Simulation summary

We ran LDA on ZrSeTe (space group P63mc) and found that its unit cell volume is 157.6 Å³ and its number of formula units Z is 2.

When Si2SnGe (space group Pm) is calculated with PBEsol, the unit cell volume is 197.9 Å³, the number of atoms in the cell is 8 and the volume per atom is 24.74 Å³.

When NiTiSi2 (space group Pmn21) is calculated with PBEsol, the conventional cell volume (Z = 2) is 101.5 Å³.

When BiSb3Si6S18 (space group P3) is calculated with PBEsol, the unit cell volume (Z = 1) is 710.6 Å³.

When Ti3Rh3Sb2As (space group Imm2) is calculated with r2SCAN, the conventional cell volume (Z = 2) is 328.3 Å³.

When HgZnMg2Te4 (space group Pmm2) is calculated with HSE06, the unit-cell volume is 262.8 Å³ and the number of formula units Z is 1.

When In4ZnCa3N4 (space group I4mm) is calculated with PET-OMAD-S (machine-learned potential), the conventional cell volume (24 atoms) is 414.7 Å³.

When Ni2Pt3Ge (space group Cmmm) is calculated with r2SCAN, the unit cell volume is 329.5 Å³, the number of formula units Z is 4 and the volume per atom is 13.73 Å³.